Computed values

MACE-MPA-0 (machine-learned potential) run on tetragonal Nb5Si3 (niobium silicide) (I4/mcm, No. 140), -1.2% biaxial strain in the (110) plane finished: elastic strain energy = 6.556 meV per atom, half-trace of the in-plane stress tensor (compression negative) = -5.516 GPa
DFT-PBEsol run on orthorhombic EuIrSn2 intermetallic (Cmcm, No. 63) finished: bulk resistivity at room temperature = 33.0 μΩ-cm